DFT results

We ran r²SCAN on ZrLiSe2 (space group P-3m1) and found that its elastic stiffness C11 is 123 GPa, its elastic stiffness C12 is 34.7 GPa, its elastic stiffness C13 is 24.8 GPa, its elastic stiffness C33 is 96.1 GPa, its elastic stiffness C44 is 32.8 GPa and its elastic stiffness C14 is 6.0 GPa.

We ran r²SCAN+rVV10 on black P (space group Cmce) (temp. 600 K) and found that its median mean free path of heat carriers is 42 nm, its κ-weighted median phonon speed is 3.5 km/s and its median phonon lifetime (heat-carrying modes) is 9.5 ps.